Simulation summary

defect chalcopyrite HgIn$_{2}$Se$_{4}$
functional: SCAN
unit cell volume (Z = 2): 406.1 Å³
volume per atom: 29.01 Å³

BaSrZr$_{2}$O$_{6}$ (space group #225)
functional: GGA-PBEsol
conventional cell volume: 577.2 Å³
number of formula units Z: 4

HfTa$_{3}$C$_{4}$ (space group #221)
functional: r²SCAN
cell volume V (Z = 1): 91.08 Å³

Tl$_{2}$PdS$_{2}$ (space group #55)
functional: r²SCAN
conventional cell volume (10 atoms): 240.0 Å³
volume per atom: 24.00 Å³

Zr3Mo2N5 (space group R-3m)
functional: PET-MAD-S 1.6 (machine-learned potential)
unit-cell volume (hexagonal axes, Z = 3): 339.1 Å³
volume per atom: 11.30 Å³

Hf$_{2}$WAl$_{3}$ (space group #166)
functional: MACE-MPA-0 (machine-learned potential)
cell volume (hexagonal axes): 312.9 Å³
number of atoms in the cell: 18

Pt$_{2}$B (space group #194)
functional: r²SCAN
conventional cell volume (6 atoms): 76.70 Å³

Co$_{2}$(SeO$_{3}$)F$_{2}$ (space group #62)
functional: r2SCAN+U
unit cell volume: 389.4 Å³
number of formula units Z: 4

Mo4Pt (space group R-3m)
functional: GGA-PBEsol
unit cell volume (hexagonal axes, 15 atoms): 229.9 Å³
volume per atom: 15.32 Å³

In$_{5}$Bi (space group #155)
functional: r²SCAN
conventional cell volume (hexagonal axes, 18 atoms): 499.4 Å³

W$_{2}$RuIr$_{4}$Cu (space group #156)
functional: MACE-MPA-0 (machine-learned potential)
unit cell volume: 115.9 Å³
number of formula units Z: 1
volume per atom: 14.48 Å³

MgSiTeO5 (space group P-1)
functional: r2SCAN+rVV10
volume of the conventional unit cell (32 atoms): 402.6 Å³

CdZnTe2 (space group Aem2)
functional: GGA-PBEsol
unit cell volume (32 atoms): 989.1 Å³

SnCd$_{2}$Zn$_{2}$Te$_{5}$ (space group #160)
functional: HSE
cell volume (hexagonal axes): 1035 Å³
number of formula units Z: 3

CaLaCoRuO6 (space group P21)
functional: r2SCAN+U
unit cell volume: 239.6 Å³
number of atoms in the cell: 20

ZnSnAs$_{2}$ (space group #160)
functional: GGA-PBEsol
unit cell volume (hexagonal axes, Z = 3): 299.3 Å³

Ag2InGaS4 (space group I-4)
functional: PBE+D3(BJ)
unit-cell volume: 365.6 Å³
number of atoms in the cell: 16
volume per atom: 22.85 Å³

YInW$_{2}$N$_{6}$ (space group #14)
functional: r²SCAN
unit cell volume: 576.8 Å³
number of formula units Z: 4
volume per atom: 14.42 Å³

GeSi$_{3}$O$_{8}$ (space group #12)
functional: rigid-ion Morse (force field)
conventional cell volume: 206.6 Å³
number of formula units Z: 2

HfZrCN (space group #160)
functional: DFT-LDA
unit cell volume (hexagonal axes): 142.2 Å³
number of formula units Z: 3

FeCuIr$_{4}$Se$_{8}$ (space group #216)
functional: PET-OMat-S (machine-learned potential)
remark: not the ground state
unit-cell volume: 1145 Å³
number of formula units Z: 4

Zr$_{2}$GeN (space group #194)
functional: rev-vdW-DF2
conventional cell volume (8 atoms): 126.3 Å³

CaLaGaPb (space group #38)
functional: HSE
cell volume (8 atoms): 242.2 Å³
volume per atom: 30.28 Å³

Na2AuH5 (space group I4mm)
functional: PET-OMAD-S (machine-learned potential)
cell volume V: 194.5 Å³
number of formula units Z: 2

Cu$_{2}$GeS$_{3}$ (space group #44)
functional: PET-OMat-S (machine-learned potential)
unit cell volume (12 atoms): 225.7 Å³

Cd$_{2}$Zn$_{5}$S$_{7}$ (space group #160)
functional: Stillinger-Weber (force field)
cell volume (hexagonal axes): 887.4 Å³
number of formula units Z: 3

Zr$_{2}$Ge$_{2}$TeO (space group #99)
functional: MACE-MPA-0 (machine-learned potential)
conventional cell volume (6 atoms): 112.0 Å³

Ca3PdCu (space group P21/m)
functional: PET-OMAD-S (machine-learned potential)
volume of the conventional unit cell: 249.9 Å³
number of atoms in the cell: 10

orthorhombic-I HfO2 (space group Pbca)
functional: HSE
cell volume V (24 atoms): 265.3 Å³
volume per atom: 11.05 Å³

Ca3(PO4)2 (space group R-3m)
functional: HSE
volume of the unit cell (hexagonal axes, Z = 3): 447.7 Å³

BeHgGe$_{2}$P$_{4}$ (space group #39)
functional: PET-MAD-S 1.6 (machine-learned potential)
cell volume: 637.8 Å³
number of formula units Z: 4
volume per atom: 19.93 Å³

CsK$_{3}$Au$_{2}$H$_{6}$ (space group #164)
functional: r²SCAN
unit-cell volume: 283.0 Å³
number of atoms in the cell: 12
volume per atom: 23.58 Å³